| Formula | Space group | Functional | Remark | Result |
|---|---|---|---|---|
| rock-salt PbTe | Fm-3m | PET-OMAD-S (machine-learned potential) | - | volume of the unit cell 267.2 Å³; number of atoms in the cell 8 |
| tantalum tungsten carbide Ta4WC5 | C2/m, No. 12 | PET-OMat-S (machine-learned potential) | - | volume of the unit cell (20 atoms) 221.4 Å³; volume per atom 11.07 Å³ |
| nickel aluminum silicide NiAlSi | Pnma, No. 62 | DFT-r2SCAN | - | volume of the unit cell (Z = 4) 159.5 Å³ |
| MgO | Pm-3m | rigid-ion Morse (force field) | - | volume of the unit cell (Z = 1) 17.96 Å³ |
| LaYGa2O6 | R32 | WC | - | volume of the unit cell (hexagonal axes) 346.2 Å³; number of atoms in the cell 30; volume per atom 11.54 Å³ |
| NaPdTl2F6 | I4/mmm | DFT-PBEsol | - | volume of the unit cell (Z = 2) 312.2 Å³ |
| magnesium gallium bismuth oxide Mg2GaBiO6 | R3, No. 146 | PBEsol0 | - | volume of the unit cell (hexagonal axes, Z = 3) 319.0 Å³ |
| TiSeBr | P21/m, No. 11 | r2SCAN+rVV10 | - | volume of the unit cell (6 atoms) 141.5 Å³ |
| wurtzite zinc telluride | - | MACE-MPA-0 (machine-learned potential) | - | volume of the unit cell (4 atoms) 119.7 Å³ |
| ε-tantalum nitride | P-62m, No. 189 | DFT-PBEsol | - | volume of the unit cell 67.43 Å³; number of formula units Z 3 |
| La-Pt-Al compound LaPt2Al | Pnma, No. 62 | DFT-r2SCAN | - | volume of the unit cell (Z = 4) 318.9 Å³ |
| rock-salt BaSe | Fm-3m | rSCAN | - | volume of the unit cell 293.0 Å³; number of atoms in the cell 8; volume per atom 36.63 Å³ |
| strontium lanthanum nitride Sr2LaN2 | R-3m, No. 166 | DFT-r2SCAN | - | volume of the unit cell (hexagonal axes) 376.8 Å³; number of formula units Z 3 |
| TaSi2C3 | I-4m2 | PET-OMAD-S (machine-learned potential) | - | volume of the unit cell 139.2 Å³; number of atoms in the cell 12; volume per atom 11.60 Å³ |
| sulphur dioxide | Aea2, No. 41 | BEEF-vdW | - | volume of the unit cell (12 atoms) 248.1 Å³ |
| Ga2Al5P4Bi3 | R3m, No. 160 | optPBE-vdW | - | volume of the unit cell (hexagonal axes) 1087 Å³; number of atoms in the cell 42 |
| CaMg3SiN4 | I41/a, No. 88 | DFT-r2SCAN | - | volume of the unit cell (144 atoms) 1735 Å³; volume per atom 12.05 Å³ |
| Zn-Ga-Al compound Zn2GaAl | P4/mmm, No. 123 | DFT-r2SCAN | - | volume of the unit cell 61.88 Å³; number of atoms in the cell 4 |
| TiSiC2 | P3m1 | PBE+D2 | - | volume of the unit cell 46.64 Å³; number of formula units Z 1; volume per atom 11.66 Å³ |
| HgZn(SCN)4 | I-4, No. 82 | DFT-r2SCAN | - | volume of the unit cell 569.0 Å³; number of formula units Z 2 |
| indium aluminum oxide InAlO3 | R32, No. 155 | MACE-MPA-0 (machine-learned potential) | - | volume of the unit cell (hexagonal axes, 30 atoms) 325.4 Å³; volume per atom 10.85 Å³ |
| V-Ga compound V2Ga5 | P4/mbm, No. 127 | DFT-r2SCAN | - | volume of the unit cell (Z = 2) 216.3 Å³; volume per atom 15.45 Å³ |
| BaMg2Cu | R3m | DFT-r2SCAN | - | volume of the unit cell (hexagonal axes, 12 atoms) 355.2 Å³; volume per atom 29.60 Å³ |
| TaNb5O9Se3 | P31m | PBE+D3(BJ) | - | volume of the unit cell 254.8 Å³; number of formula units Z 1 |
| ZrFe2Sb | P63/mmc | r2SCAN+rVV10 | not the ground state | volume of the unit cell 133.9 Å³; number of atoms in the cell 8 |
| RbKZnSe | F-43m | SevenNet-0 (machine-learned potential) | - | volume of the unit cell 535.8 Å³; number of formula units Z 4 |
| scandium indium nitride Sc3InN4 | P2/c, No. 13 | DFT-r2SCAN | - | volume of the unit cell 188.4 Å³; number of formula units Z 2 |
| Co-Al compound CoAl2 | Fm-3m, No. 225 | DFT (LDA) | - | volume of the unit cell (12 atoms) 171.9 Å³; volume per atom 14.32 Å³ |
| Ca6SeTe3S2 | C2, No. 5 | DFT-PBEsol | - | volume of the unit cell 652.3 Å³; number of formula units Z 2 |
| scandium gallium tungsten oxide ScGaWO6 | P-31c, No. 163 | PET-OMat-S (machine-learned potential) | - | volume of the unit cell 203.3 Å³; number of atoms in the cell 18 |
| GeBi2Se2Te2 | Pmm2 | PET-OMAD-S (machine-learned potential) | - | volume of the unit cell 426.5 Å³; number of formula units Z 2; volume per atom 30.46 Å³ |
| lithium tantalum selenide Li3TaSe4 | P-43m, No. 215 | DFT-PBEsol | - | volume of the unit cell (8 atoms) 239.5 Å³; volume per atom 29.94 Å³ |